Simulation summary

ScRh4In3 in I4/mmm by r²SCAN → main component Vzz of the EFG tensor at Sc -0.13 ×10²¹ V/m², asymmetry parameter of the electric field gradient at Sc 0.00, absolute value of eQV_zz/h at the scandium nucleus 0.679 MHz, highest zero-field quadrupole resonance frequency of the Sc nuclei 0.146 MHz, main component Vzz of the EFG tensor at Rh 1.68 ×10²¹ V/m², asymmetry parameter of the electric field gradient at Rh 0.72
BaSrPd2In2 in P-3m1 by r²SCAN → main component Vzz of the EFG tensor at In 21.4 ×10²¹ V/m², asymmetry parameter of the electric field gradient at In 0.00, absolute value of eQV_zz/h at the indium nucleus 400 MHz, highest zero-field quadrupole resonance frequency of the In nuclei 66.7 MHz
CuPdSi₂Zr in I4̄m2 by r²SCAN → main component Vzz of the EFG tensor at Si 0.65 ×10²¹ V/m², asymmetry parameter of the electric field gradient at Si 0.94
CaP₂Pt₇Sb₂ in I4/mmm by r²SCAN → main component Vzz of the EFG tensor at Ca -0.89 ×10²¹ V/m², asymmetry parameter of the electric field gradient at Ca 0.00, absolute value of eQV_zz/h at the calcium nucleus 0.876 MHz, highest zero-field quadrupole resonance frequency of the Ca nuclei 0.188 MHz, main component Vzz of the EFG tensor at Sb -13.1 ×10²¹ V/m², asymmetry parameter of the electric field gradient at Sb 0.00
Ni₄ScSi₄Zr₂ in Immm by r²SCAN → main component Vzz of the EFG tensor at Sc 0.79 ×10²¹ V/m², asymmetry parameter of the electric field gradient at Sc 0.21, absolute value of eQV_zz/h at the scandium nucleus 4.21 MHz, highest zero-field quadrupole resonance frequency of the Sc nuclei 0.897 MHz, main component Vzz of the EFG tensor at Zr -4.55 ×10²¹ V/m², asymmetry parameter of the electric field gradient at Zr 0.89
Na₃O₉P₂Sb in P2₁2₁2₁ by r²SCAN → main component Vzz of the EFG tensor at Sb -8.62 ×10²¹ V/m², asymmetry parameter of the electric field gradient at Sb 0.18, absolute value of eQV_zz/h at the antimony nucleus 113 MHz, highest zero-field quadrupole resonance frequency of the Sb nuclei 33.7 MHz
CuRbSe₂Zn in Cmme by r²SCAN+rVV10 → main component Vzz of the EFG tensor at Se 5.82 ×10²¹ V/m², asymmetry parameter of the electric field gradient at Se 0.05
PbMoBr6 in C2/m by r²SCAN+U+rVV10 → main component Vzz of the EFG tensor at Pb -10.9 ×10²¹ V/m², asymmetry parameter of the electric field gradient at Pb 0.12, main component Vzz of the EFG tensor at Mo 2.59 ×10²¹ V/m², asymmetry parameter of the electric field gradient at Mo 0.26, absolute value of eQV_zz/h at the molybdenum nucleus 1.38 MHz, highest zero-field quadrupole resonance frequency of the Mo nuclei 0.408 MHz